DFT results

crystal; space group; theory; result
NaZnHP2O7; P-1; DFT (r2SCAN); "rms displacement of Na along the a axis at 298 K 0.153 Å; rms vibrational amplitude of Na in the b direction at 298 K 0.167 Å; root mean square atomic displacement (Na, ∥ c, 298 K) 0.122 Å; rms displacement of Zn along the a axis at 298 K 0.086 Å; rms vibrational amplitude of Zn in the b direction at 298 K 0.091 Å; root mean square atomic displacement (Zn, ∥ c, 298 K) 0.101 Å"
GdRh3Si2; P6/mmm; DFT (r2SCAN); "L* value 83; CIELAB a* -5; CIELAB yellow-blue coordinate b* 16; metric chroma C*_ab 17"